With r2SCAN, we obtain for tetragonal Nb4CoGa in No. 124 a quadrupole coupling size (Co) of 31.2 MHz, a highest NQR line (Co) of 6.68 MHz, a field gradient Vzz (Ga) of 5.08 ×10²¹ V/m², a field gradient's asymmetry (Ga) of 0.00, a quadrupole coupling size (Ga) of 21.0 MHz and a highest NQR line (Ga) of 10.5 MHz. With r2SCAN, we obtain for V4Mo2Al3C3 in C2/c a plasma frequency of 3.74 eV, a rms Fermi velocity of 3.82 ×10⁵ m/s, a resistivity times mean free path of 13.9 ×10⁻¹⁶ Ω m², a lowest plasma frequency of 2.39 eV, a highest plasma frequency of 4.26 eV and a resistivity times mean free path along best axis of 11.0 ×10⁻¹⁶ Ω m².